1. InSrRb₂ (P4/mmm, tetragonal): rev-vdW-DF2 cell volume V 216.7 Å³, number of formula units Z 1
2. Rh2CdIn (P4/mmm): r2SCAN+SOC cell volume V 65.29 Å³, number of atoms in the cell 4